Simulation summary

Q: What does r²SCAN+U give for Cu3MgFe2O8 (R-3m) (at 600 K)?
A: The cubic forces at classical thermal displacements percent of harmonic is 28, the four phonon percent of heat carrying phonons scattering is 9 and the tunnelling percent of conductivity is 16.